{"compound": "In₂MgO₄", "space_group": "Cmce", "method": "SevenNet-l3i5 (machine-learned potential)", "unit-cell volume [Å³]": 361.2, "number of formula units Z": 4}
{"compound": "Si₂Ge₅C", "space_group": "P3m1", "method": "DFT (PBEsol)", "unit-cell volume [Å³]": 153.7, "number of atoms in the cell": 8}
{"compound": "AlInN₂", "space_group": "P3m1", "method": "DFT (PBEsol)", "unit-cell volume [Å³]": 51.61, "number of formula units Z": 1}
{"compound": "WC-type HfS", "method": "PET-OMAD-S (machine-learned potential)", "unit-cell volume [Å³]": 33.29, "number of formula units Z": 1, "volume per atom [Å³]": 16.64}
{"compound": "Ir₃Y₂Si₅", "space_group": "Ibam", "method": "DFT (PBE)", "unit-cell volume [Å³]": 669.2, "number of atoms in the cell": 40, "volume per atom [Å³]": 16.73}
{"compound": "Zn₃Cu₂O₅", "space_group": "R3m", "method": "DFT (PBEsol)", "unit-cell volume (hexagonal axes) [Å³]": 346.0, "number of formula units Z": 3}
{"compound": "WPb₃O₆", "space_group": "P2₁/c", "method": "DFT (r2SCAN)", "unit-cell volume (20 atoms) [Å³]": 307.2}
{"compound": "columbite-type V₂MgO₆", "method": "DFT (r2SCAN)", "unit-cell volume [Å³]": 362.2, "number of formula units Z": 4}
{"compound": "Zn₂Ni₃Y₃N₂", "space_group": "R-3m", "method": "PET-OMat-S (machine-learned potential)", "unit-cell volume (hexagonal axes, 60 atoms) [Å³]": 955.2, "volume per atom [Å³]": 15.92}
{"compound": "LaTaO4", "space_group": "I41/a", "method": "MACE-MPA-0+D3(BJ) (machine-learned potential)", "unit-cell volume [Å³]": 339.2, "number of atoms in the cell": 24}
{"compound": "NpKH₂Cl₈", "space_group": "P-1", "method": "r2SCAN+rVV10", "unit-cell volume (Z = 1) [Å³]": 306.2}
{"compound": "Pd₃SeS₃Cl₂", "space_group": "Cm", "method": "DFT (r2SCAN)", "unit-cell volume [Å³]": 398.5, "number of formula units Z": 2, "volume per atom [Å³]": 22.14}
{"compound": "NiFeB₂", "space_group": "Pmn2₁", "method": "PET-OMAD-S (machine-learned potential)", "unit-cell volume [Å³]": 61.61, "number of formula units Z": 2}
{"compound": "Cu₇Si₂", "space_group": "P-3m1", "method": "DFT (r2SCAN)", "unit-cell volume [Å³]": 105.1, "number of formula units Z": 1}
{"compound": "Zr3N4", "space_group": "Fd-3m", "method": "MACE-MPA-0 (machine-learned potential)", "unit-cell volume [Å³]": 772.7, "number of atoms in the cell": 56}
{"compound": "HfSeH₂", "space_group": "R3m", "method": "mBEEF", "unit-cell volume (hexagonal axes) [Å³]": 141.4, "number of atoms in the cell": 12}